Q: What does r2SCAN+rVV10 shifted to the HSE06 gap give for C₁₀H₁₉N₂O₅P (P1̄)?
A: The refractive index at 589 nm (at 59° from a) is 1.57, the refractive index at 589 nm (at 37° from b) is 1.61 and the refractive index at 589 nm (at 31° from a) is 1.66.

Task: estimate the r2SCAN+rVV10 shifted to the HSE06 gap result for C₇H₃Cl₂NO (P1̄).
Answer: refractive index at 589 nm (at 17° from a) 1.59, refractive index at 589 nm (nearly perpendicular to the ab plane) 1.92 and refractive index at 589 nm (at 7° from b) 2.22

Q: What does r2SCAN+rVV10 shifted to the HSE06 gap give for RbGaThBr₆ (P3̄1c)?
A: The refractive index at 589 nm (across c) is 1.89 and the refractive index at 589 nm (along c) is 1.82.

Task: estimate the r2SCAN+rVV10 shifted to the HSE06 gap result for K₃TlBr₆ (P2₁/c).
Answer: refractive index at 589 nm (along b) 1.92, refractive index at 589 nm (nearly perpendicular to the bc plane) 1.92 and refractive index at 589 nm (at 7° from c) 1.94

Task: estimate the r2SCAN+U shifted to the HSE06 gap result for CoFe(PO₄)₂ (P1).
Answer: refractive index at 589 nm (at 28° from b) 1.89, refractive index at 589 nm (at 60° from c) 2.17 and refractive index at 589 nm (at 25° from a) 2.40

Task: estimate the r2SCAN+rVV10 shifted to the HSE06 gap result for CsYPuBr₆ (P3̄1c).
Answer: refractive index at 589 nm (across c) 1.24 and refractive index at 589 nm (along c) 1.77

Q: What does r2SCAN shifted to the HSE06 gap give for BaFe₂Se₄ (I4/m)?
A: The refractive index at 589 nm (across c) is 3.35 and the refractive index at 589 nm (along c) is 3.77.

Task: estimate the r2SCAN+rVV10 shifted to the HSE06 gap result for C₁₄H₁₂N₄O₃S (P2₁).
Answer: refractive index at 589 nm (at 29° from c) 1.66, refractive index at 589 nm (along b) 1.99 and refractive index at 589 nm (at 41° from a) 2.17